Calculated properties

## Zr2CSb (R-3m)
DFT-HSE06 results
calculated bandgap: 0.00 eV

## I4/mmm RbAgO(110) on C2/c Nb2O5(100), fit 2
r²SCAN+rVV10 results
interfacial work of separation: 1.11 J m-2
shortest interatomic distance across the interface: 2.17 Å
interface dipole (ID): -4.42 eV

## intermetallic LiTi₂Ir₃ (P4/mmm)
SevenNet-l3i5 (machine-learned potential) results
lowest ω_opt(Γ) (< 0 if imaginary): 78.76 1/cm

## C15H13ClN2O2 (Cc)
r²SCAN+rVV10 results
ΔEf: -0.13 eV atom⁻¹

## SrGe₄O₉ (P321), at a temperature of 300 K
DFT-r2SCAN results
lattice heat conductivity: 1.9 W/(m·K)
lattice contribution to thermal conductivity in the isotopically pure limit: 2.0 W/(m·K)
κ_lat (grain size 100 nm): 1.8 W/(m·K)
lattice thermal diffusivity (D_lat): 0.83 mm²/s
volumetric heat capacity at constant volume: 2.33 MJ/(m³ K)
anharmonic phonon linewidth as a percentage of phonon frequency (weighted by heat capacity): 2.0

## Y3In5O12 (Ia-3d)
DFT-r2SCAN results
energy separation between the two highest valence bands: 0.00 eV

## mercury thorium fluoride HgThF₆ (Fm3̄m)
DFT-HSE06 results
calculated bandgap: 5.69 eV

## Mn2Co (Imma)
DFT-r2SCAN results
bulk modulus K: 123 GPa

## potassium phosphide K₄P₃ (Cmcm), p-type transport
r²SCAN + SOC results
remark: The undoped crystal's own electrons and holes change the coefficient by 10 μV/K or more up to 10²¹ per cm³ at 300 K, up to 10²¹ at 600 K and up to 10²¹ at 900 K, and the second set's often at heavier doping and lower temperature too. Those values, of which some even have their sign reversed, hang on the overlap, and on giving electrons and holes the same relaxation time. r2SCAN can close a real gap. HSE06 gives these bands no gap
thermopower at 900 K for a doping level of 1e+18 cm⁻³: 3 uV/K
thermopower at 900 K for a doping level of 1e+19 cm⁻³: 3 uV/K

## rock-salt scandium monocarbide
DFT-r2SCAN results
volume per atom: 12.8 Å³ per atom

## zirconium boride Zr₂B (C2/m)
DFT-r2SCAN results
smallest boron–boron separation d_min: 1.89 Å
distance between the nearest zirconium and boron atoms: 2.52 Å

## H-type La2Si2O7 (P-1), Cl on O's site, site 2i at 0.06 0.98 0.15
DD-RSH-CAM results
E(+/-) - E_VBM: 6.10 eV
E_CBM - E(+/-): 2.45 eV